DFT results

formula & symmetry & theory & result \\
\hline
hexagonal Ti$_3$Ir$_2$NiGa$_3$ & P$\bar{6}$2m & MACE-MPA-0 (machine-learned potential) & unit cell volume 132.7 Å³; number of atoms in the cell 9 \\
rhombohedral In$_3$Al$_2$NSb$_4$ & R3m & r2SCAN & unit-cell volume (hexagonal axes) 858.3 Å³; number of formula units Z 3; volume per atom 28.61 Å³ \\
monoclinic Na$_3$TmY$_2$S$_6$ & C2/m & r2SCAN & cell volume V (24 atoms) 537.6 Å³ \\
InGaO$_3$ II & - & r2SCAN+D4 & volume of the conventional unit cell (10 atoms) 114.2 Å³; volume per atom 11.42 Å³ \\
α-PbO2-type GeO2 & Pbcn & r2SCAN & unit cell volume 110.2 Å³; number of formula units Z 4 \\
TiCu2Al & F-43m & r2SCAN & cell volume V (16 atoms) 215.3 Å³ \\
tetragonal RbGeBr$_2$I & P4/mmm & PBE+SOC & unit-cell volume 185.7 Å³; number of formula units Z 1; volume per atom 37.14 Å³ \\
monoclinic Na$_2$ScAsSe$_2$S$_2$ & P2/m & optPBE-vdW & unit cell volume (8 atoms) 177.3 Å³ \\
Cu3PS4 & Pmn21 & r2SCAN+rVV10 & unit-cell volume 270.9 Å³; number of formula units Z 2; volume per atom 16.93 Å³ \\
hexagonal Sn & P6$_3$/mmc & GFN1-xTB (tight binding) & unit cell volume 275.8 Å³; number of atoms in the cell 8 \\
SnBi2Se4 & F222 & PET-MAD-S 1.6 (machine-learned potential) & unit cell volume 820.3 Å³; number of atoms in the cell 28 \\
Ta3Mo & Cmmm & PBEsol & volume of the unit cell (Z = 4) 271.7 Å³ \\
tetragonal (XeF$_2$)$_8$(PF$_5$)(IF$_5$)$_7$ & I4 & r2SCAN+rVV10 & conventional cell volume 2364 Å³; number of atoms in the cell 144 \\
orthorhombic NbOsSi & Ima2 & PBE & cell volume V (Z = 12) 539.6 Å³ \\
Lu15AgBi16O48 & P1 & r2SCANh & unit-cell volume (80 atoms) 1221 Å³ \\
cubic perovskite RbPbI$_3$ & - & revPBE & unit cell volume (5 atoms) 273.6 Å³ \\